Computed values

r²SCAN predicts that Sr5Ir3O12 (space group P-62m) has a net magnetization of 0.070 T and a P(EF) of -40 %.
r²SCAN gives YIn (space group Cmcm) a net magnetization of 0.042 T and a P(EF) of 34 %.
r²SCAN+U gives Mg2MnMoO6 (space group P1) a net magnetization of 0.55 T.
r²SCAN+rVV10 predicts that Tl3RhPa2Se6 (space group C2/m) has a net magnetization of 0.066 T and a P(EF) of 49 %.
r²SCAN predicts that Hf2FeCo3 (space group R-3m) has a net magnetization of 0.73 T and a P(EF) of -26 %.
r²SCAN+U predicts that Cu2CrF6 (space group Pnnm) has a net magnetization of 0.20 T and a P(EF) of 100 %.
r²SCAN+rVV10 predicts that Ba6PdN2 (space group C2/m) has a net magnetization of 0.018 T and a P(EF) of -15 %.
r²SCAN+rVV10 predicts that Rb2NpO2Cl4 (space group C2/m) has a net magnetization of 0.051 T.
r²SCAN predicts that Zr3TaMn8 (space group Cm) has a net magnetization of 0.30 T and a P(EF) of 33 %.
r²SCAN predicts that Cr3Rh3Ir2 (space group Immm) has a net magnetization of 0.21 T and a P(EF) of 10 %.
Measurements on Fe2Co (phase not stated) find a saturation magnetisation of 2.43 T (298 K, saturation induction, approximate composition). r²SCAN predicts that Fe2Co (space group Cmmm) has a net magnetization of 2.48 T and a P(EF) of -26 %.
r²SCAN predicts that Cs2Cu2CrS4 (space group P42/mcm) has a net magnetization of 0.11 T.
r²SCAN+rVV10 predicts that K2TlCuCl5 (space group P4/mmm) has a net magnetization of 0.025 T and a P(EF) of -14 %.
When Co21Ge2B6 (Fm-3m) is measured, the saturation moment per atom is 0.406 μB (tau (Cr23C6 type), per Co atom, extrapolated to 0 K and infinite field). r²SCAN gives Co21Ge2B6 (space group Fm-3m) a net magnetization of 1.03 T and a P(EF) of -48 %.
r²SCAN gives TlCr2V3S8 (space group Cm) a net magnetization of 0.18 T.
r²SCAN gives CoNiGa2 (space group Fm-3m) a net magnetization of 0.33 T and a P(EF) of 23 %.
r²SCAN+U predicts that Bi3NiMn2O9 (space group C2/c) has a net magnetization of 0.60 T and a P(EF) of 100 %.